Calculated properties

Within DFT (r2SCAN), ZnGaPS (R3m) is found to have a unit cell volume (hexagonal axes) of 239.9 Å³, a number of atoms in the cell of 12 and a volume per atom of 19.99 Å³.
AuCu2InSn4 (P-3m1) was studied in DFT (PBEsol), where its unit cell volume (8 atoms) equals 173.0 Å³.
Cs3Pb2CuF9 (C2/m) was studied in DFT (r2SCAN), where its unit cell volume (Z = 2) equals 582.6 Å³.
Sn4Ge2Si3C3 (Cm) was studied in hybrid DFT (HSE06), where its unit-cell volume equals 467.1 Å³ and its number of formula units Z equals 2.
Cu2AuAl (Fm-3m) was studied in EAM (force field), where its conventional cell volume (16 atoms) equals 227.9 Å³.
Within DFT (r2SCAN), Cs2Nb7O18 (P-3m1) is found to have a cell volume V of 415.3 Å³ and a number of formula units Z of 1.
hcp Pt (P63/mmc) was studied in DFT (PBE), where its unit-cell volume equals 31.46 Å³ and its number of atoms in the cell equals 2.
Within DFT (r2SCAN), MnAl2Si (P63/mmc) is found to have a cell volume (8 atoms) of 109.2 Å³.
Within r2SCAN+D4, MgZnO2 (P3m1) is found to have a unit cell volume of 113.1 Å³, a number of formula units Z of 3 and a volume per atom of 9.428 Å³.
Within DFT (PBEsol), TaVO5 (I4mm) is found to have a unit-cell volume (14 atoms) of 237.3 Å³ and a volume per atom of 16.95 Å³.
SrTaO2N (Cc) was studied in DFT (r2SCAN), where its unit cell volume (20 atoms) equals 263.2 Å³.
Within MS-B86bl, InTe2 (P-3m1) is found to have a unit cell volume of 90.13 Å³, a number of atoms in the cell of 3 and a volume per atom of 30.04 Å³.